First-principles data

Ir8 Sc1 Y3 (R3m, no. 160), Mössbauer hyperfine parameters of 193Ir by r²SCAN => mean isomer shift δ with respect to metallic iridium 1.07 mm/s
HfIrGe (Pnma) by r²SCAN => reflectivity for light of wavelength 450 nm 45 %, reflectivity for light of wavelength 550 nm 50 %, reflectivity for light of wavelength 633 nm 51 %, reflectivity for light of wavelength 650 nm 51 %
Ge3 O12 Sb4 (I4̄3d, no. 220) by r²SCAN => B/G ratio 0.97, P-wave velocity V_P 4.13 km s⁻¹, transverse elastic wave velocity v_t 2.72 km s⁻¹, Debye sound velocity v_D 2.97 km s⁻¹, T_Debye 355 K, minimum lattice thermal conductivity 0.86 W/(m K)
Mg2 O1 S3 (P2₁, no. 4) by r²SCAN => E_form -1.27 eV/atom
melt-quenched amorphous (ZnO)₀.₇₅(SiO₂)₀.₁₇(SnO₂)₀.₀₈ by r2SCAN+rVV10 (remark: a learned potential made the glass) => average Born dynamical charge of oxygen -1.93 e, average Born dynamical charge of silicon 3.19 e, average Born dynamical charge of tin 3.73 e, average Born dynamical charge of zinc 2.09 e
Au2 Ba3 Zn3 (Cmcm, no. 63) by r²SCAN => Bader partial charge averaged over Ba sites 1.19 e, Bader partial charge averaged over Au sites -1.22 e, Bader partial charge averaged over Zn sites -0.38 e
Fe(110) (Im3̄m) contact on ScAlN₂(110) (Pmc2₁) [wurtzite (10-10)] by r2SCAN+rVV10 with HSE06 band edges (remark: this method failed a lab check: a barrier's change between two metals on one substrate) => Φ_Bn 1.81 eV, Φ_Bp 2.40 eV
Mo3 S6 Se2 V1 (Cm, no. 8), neutral Se-site vacancy (v_Se) (site 2 of 2), supercell of 24 atoms by LDA => electronic density of states near the Fermi level (within about 0.4 eV) 0.382 states/eV per atom
Cr4 Ga1 Li1 Se8 (F4̄3m, no. 216) by r²SCAN => ⟨V_Bader⟩(Li) 3.6 Å3, ⟨V_Bader⟩(Ga) 15.6 Å3, ⟨V_Bader⟩(Cr) 10.7 Å3, ⟨V_Bader⟩(Se) 29.2 Å3
A15 Nb₃Ir, substitutional Mn on the Ir site (Mn_Ir), sublattice concentration 1/8 by r²SCAN => electronic density of states near the Fermi level (within about 0.4 eV) 0.650 states/eV per atom
NZP-type SrZr₄(PO₄)₆, Zr interstitial (Zrᵢ) by DD-RSH-CAM (remark: further charges may be stable) => charge-state transition level (+/0) referenced to the VBM 7.71 eV, charge-state transition level (+/0) under the CBM 1.33 eV
Gd1 La1 O2 (R3̄m, no. 166) by r²SCAN => CIELAB lightness L* 86, a* value -9, b* coordinate in CIELAB colour space 25, CIELAB chroma C* 26
lanthanum beryllate (C2/c, no. 15) by r²SCAN => rms vibrational amplitude of lanthanum along a single axis at T = 0 K 0.034 Å, rms vibrational amplitude of beryllium along a single axis at T = 0 K 0.058 Å, rms vibrational amplitude of oxygen along a single axis at T = 0 K 0.058 Å
Hf1 N2 Zn1 (I4̄2d, no. 122) by LDA (remark: doubtful: it includes the strain energy of another functional's geometry) => E_form -1.18 eV/atom
Ba1 F9 O2 Y3 (P6̄m2, no. 187) by the Bethe-Salpeter equation for an X-ray absorption spectrum (on r2SCAN's bands) => X-ray absorption cross section at the first maximum of the oxygen K edge from the Bethe–Salpeter equation 6.06 Mb
Gd6 O12 Tc1 (R3̄, no. 148) by r²SCAN => nearest-neighbour bond length d(Tc–O) 1.94 Å, nearest-neighbour bond length d(Gd–O) 2.22 Å